Calculated properties

Y2TiPt4Ge3 in P-4m2 was studied in DFT (r2SCAN), where its Y 4d orbital occupancy per atom equals 2.0, its E_F-referenced center of mass of the occupied Y 4d partial DOS equals -2.69 eV, its Ti 3d orbital occupancy per atom equals 2.8, its E_F-referenced center of mass of the occupied Ti 3d partial DOS equals -2.20 eV, its Pt 5d orbital occupancy per atom equals 8.9 and its E_F-referenced center of mass of the occupied Pt 5d partial DOS equals -4.15 eV.
PaCoGeH in P-6m2 was studied in DFT (r2SCAN), where its average Bader charge of Pa equals 1.71 e, its average Bader charge of Co equals -0.37 e, its average Bader charge of Ge equals -0.89 e and its average Bader charge of H equals -0.46 e.
Ag2Cu2O3 in I41/amd was studied in DFT (r2SCAN), where its one-dimensional rms displacement of Ag atoms at 0 K equals 0.047 angstrom, its one-dimensional rms displacement of Cu atoms at 0 K equals 0.042 angstrom and its one-dimensional rms displacement of O atoms at 0 K equals 0.057 angstrom.
F-43m ZnSe(110) on P-4m2 Ga2AsP(100) [zincblende (110)] was studied in hybrid DFT (HSE06) (remark: not checked against measurements), where its valence band discontinuity ΔE_v (positive if higher in ZnSe) equals -0.80 eV and its conduction band discontinuity ΔE_c (positive if higher in ZnSe) equals -0.22 eV.
SrNi4Al8 in I4/mmm was studied in DFT (r2SCAN), where its ⟨V_Bader⟩(Sr) equals 16.1 Å3, its ⟨V_Bader⟩(Ni) equals 19.7 Å3 and its ⟨V_Bader⟩(Al) equals 11.9 Å3.
Within r2SCAN + spin-orbit coupling, electrons in Zr2TlC in P63/mmc (remark: The undoped crystal's own electrons and holes change the coefficient by 10 μV/K or more up to 10²¹ per cm³ at 300 K, up to 10²¹ at 600 K and up to 10²¹ at 900 K, and the second set's often at heavier doping and lower temperature too. Those values, of which some even have their sign reversed, hang on the overlap, and on giving electrons and holes the same relaxation time. r2SCAN can close a real gap. HSE06 gives these bands no gap) is found to have a thermoelectric power at 900 K and a carrier density of 1e+18 cm⁻³ of 20 μV K⁻¹, a thermoelectric power at 900 K and a carrier density of 1e+19 cm⁻³ of 20 μV K⁻¹, a thermoelectric power at 900 K and a carrier density of 1e+20 cm⁻³ of 20 μV K⁻¹ and a thermoelectric power at 900 K and a carrier density of 1e+21 cm⁻³ of 19 μV K⁻¹.
Within DFT (r2SCAN), HfRhPtAu in I-4m2 is found to have a shear modulus of 86.5 GPa, a Young's modulus E of 229 GPa, a lateral contraction ratio ν of 0.32, a mass per unit volume of 17.1 g/cc, a bulk modulus of 215 GPa and a universal anisotropy index A^U of 0.68.
Within r2SCAN+U, Co3NbO8 in P1 is found to have a ΔE_hull of 164 meV atom⁻¹ and a mass per unit volume of 5.29 g/cc.
In3BSbAs3 in Amm2 was studied in DFT (r2SCAN), where its frequency of the lowest Γ-point optical mode (negative values denote imaginary frequencies) equals 40.04 cm-1.
Within DFT (r2SCAN), Ca2RuSbO6 in P21/c is found to have an rms displacement of Sb along the a axis at 298 K of 0.055 angstrom, a b-axis RMS displacement of Sb at 298 K of 0.053 angstrom, a 298 K rms displacement ⟨u_c²⟩^(1/2) of antimony atoms of 0.055 angstrom, an rms displacement of O along the a axis at 298 K of 0.079 angstrom, a b-axis RMS displacement of O at 298 K of 0.080 angstrom and a 298 K rms displacement ⟨u_c²⟩^(1/2) of oxygen atoms of 0.083 angstrom.
SrIr6SiAs3 in P-6m2 was studied in DFT (r2SCAN), where its ΔE_f equals -0.5 eV/atom.
ErSi on Si(111), with segregated P was studied in r2SCAN with HSE06 band edges (remark: this method failed its lab check; 4f levels left out), where its φ_Bn equals 0.37 eV and its φ_Bp equals 0.75 eV.
Ag8In2Al in C2/m was studied in DFT (r2SCAN), where its ⟨V_Bader⟩(Ag) equals 19.0 Å3, its ⟨V_Bader⟩(In) equals 19.6 Å3 and its ⟨V_Bader⟩(Al) equals 12.3 Å3.
Within DFT (r2SCAN), ordered Zr0.75Ti0.25O2 in I-42m (remark: signs depend on the cell's orientation) is found to have an ionic contribution to the clamped EO tensor element r41 of -2.09 pm/V and an ionic contribution to the clamped EO tensor element r63 of 0.11 pm/V.
LaTc2C2 in Fddd was studied in DFT (r2SCAN), where its NN Tc–C separation equals 2.07 angstrom and its NN La–C separation equals 2.83 angstrom.
SrAg6In6 in Immm was studied in DFT (r2SCAN), where its imaginary part of the interband dielectric function at 0.5 eV equals 80, its imaginary part of the interband dielectric function at 0.75 eV equals 71, its imaginary part of the interband dielectric function at 1 eV equals 64, its imaginary part of the interband dielectric function at 1.25 eV equals 46, its imaginary part of the interband dielectric function at 1.5 eV equals 37 and its imaginary part of the interband dielectric function at 2 eV equals 21.